First-principles data

UPb<sub>2</sub>S<sub>4</sub> (space group Pbam, orthorhombic)
functional: r2SCAN+rVV10
electrons per atom (filled shells, S 3p): 4.6
band centre from the valence band top (filled shells, S 3p): -2.94 eV